Crystal; Space group; Theory; Result
La2YLuO6 (lanthanum yttrium lutetium oxide); P21/c, #14; GGA-PBEsol; volume of the conventional unit cell (20 atoms) 293.1 Å³
BeMg4S3Te2; R3m, #160; GGA-PBEsol; "unit cell volume (hexagonal axes) 737.6 Å³; number of atoms in the cell 30; volume per atom 24.59 Å³"
Ta2MoN (tantalum molybdenum nitride); Pmn21, #31; r²SCAN; "unit cell volume (32 atoms) 446.7 Å³; volume per atom 13.96 Å³"
Rb2GaF5; P4/mmm; PET-MAD-S 1.6 (machine-learned potential); "volume of the conventional unit cell 148.8 Å³; number of formula units Z 1; volume per atom 18.60 Å³"